DFT results

When Al2PuCmO6 (Cm, No. 8) is calculated with r²SCAN, the electron mass (at 12° from a) is 5.7 m_e, the electron mass (along b) is 5.9 m_e and the electron mass (at 12° from the normal to the ab plane) is 9.0 m_e.

When Al2 Mo1 Ti1 (Imm2, No. 44) is calculated with WC (remark: doubtful: it includes the strain energy of another functional's geometry), the energy of formation is -0.26 eV per atom.

When Ba1 H6 Si1 (R-3m, No. 166) is calculated with r2SCAN shifted to the HSE06 gap, the refractive index at long wavelengths is 2.00, the electronic permittivity is 4.01, the refractive index at 589 nm is 2.07, the birefringence at long wavelengths is 0.004, the birefringence at 589 nm is 0.007 and the Abbe number is 23.

When Co8 Pt3 (C2/m, No. 12) is calculated with the RPA on formation and cohesion (on r2SCAN's orbitals), the cohesive energy by the RPA is 4.71 eV per atom.

When B2 Ge1 Rh5 Zn2 (P4/mbm, No. 127) is calculated with r²SCAN, the volume is 12.3 Å³ per atom.

When H6 Pt1 Zn1 (R-3, No. 148) is calculated with GGA-PBEsol (remark: without LO-TO splitting), the top optical phonon is 2111 cm⁻¹.

When Br2 Cd1 Cs1 I1 (P21/m, No. 11) is calculated with r2SCAN+rVV10, the electron mass (along [101]) is 0.40 m_e, the electron mass (along b) is 0.46 m_e and the electron mass (along [10−1]) is 0.56 m_e.

When Al1 Fe8 Y3 (R3m, No. 160) is calculated with r²SCAN, the log moment slope with log volume is 0.91 and the hydrostatic bulk modulus is 95.7 GPa.

We ran GGA-PBEsol on Hg2 Mg2 S1 Te3 (Pmm2, No. 25) and found that its transverse speed of sound in a polycrystal is 1.516 km/s and its elastic Debye temperature is 161.4 K.

When Ru1 Si1 (P4/nmm, No. 129) is calculated with PBEsol+DMFT, the largest lasting moment of a d shell in the paramagnet is 0.090 μB, the largest instantaneous moment of a d shell is 1.442 μB and the mass enhancement of the quasiparticles is 1.140.

We ran r²SCAN on CaYC4 (Cmmm) (+2% uniaxial strain along [001]) and found that its longest distance from Y to its first shell of neighbours is 2.766 Å and its mean transverse strain is -0.236 %.

We ran r²SCAN on B6 Nb2 Ta1 (P6/mmm, No. 191) and found that its resistivity times mean free path along worst axis is 6.52 ×10⁻¹⁶ Ω m².

We ran r²SCAN on Ca1 F2 (Pnma, No. 62) and found that its highest phonon frequency is 511 cm-1, its highest longitudinal phonon frequency at gamma is 511 cm-1, its mean phonon frequency is 256 cm-1, its Debye temperature of the mean phonon frequency is 490 K, its widest phonon gap is 0 cm-1 and its zero point energy is 47.5 meV/atom. Experiment gives Ca1 F2 (Fm-3m) a Debye temperature of 470 K (calorimetric, fit at T near theta/2). Experiment gives Ca1 F2 (fluorite, Fm-3m) a zone-centre LO phonon of 463 cm⁻¹ (298 K).

We ran r2SCAN+U on Co1 Mn1 O4 Ti1 (Imma, No. 74) and found that its bulk modulus is 162 GPa.

We ran r²SCAN on Ga1 In3 Sr3 (C2/m, No. 12) and found that its volume is 32.0 Å³ per atom.

When Pt1 Si1 (R-3m, No. 166) is calculated with r²SCAN, the bulk modulus is 172 GPa.